Simulation summary

| crystal | symmetry | case | theory | remark | result |
|---|---|---|---|---|---|
| zinc dibromide (ZnBr₂) | I4₁/acd | substitutional Li on the Zn site | r2SCAN+rVV10 with HSE06 band edges | further charges may be stable | number of unpaired electrons in the 0 charge state 1; number of unpaired electrons in the -1 charge state 0.00 |
| K₆Na₃AlSb₄ | P6₃/mmc | (0001) facet, a half-occupied layer of K termination above Na₃AlSb₃, from the bulk band edges | HSE06 hybrid DFT | - | conduction band minimum below the vacuum level 1.38 eV |